Simulation summary

marcasite iron ditelluride (Pnnm, no. 58) / PET-OMat-S (machine-learned potential) / volume of the unit cell (Z = 2): 127.6 Å³ / volume per atom: 21.26 Å³
Y2CoNi (P4/mmm, no. 123) / DFT (LDA) / unit cell volume: 69.74 Å³ / number of formula units Z: 1 / volume per atom: 17.44 Å³